compound & symmetry & method & result \\
\hline
monoclinic PdNb$_2$S$_6$ & #12 & rVV10 & volume of the unit cell 359.3 Å³; number of formula units Z 2 \\
rhombohedral S & R-3 & vdW-DF3-opt1 & volume of the unit cell (hexagonal axes, 18 atoms) 389.5 Å³ \\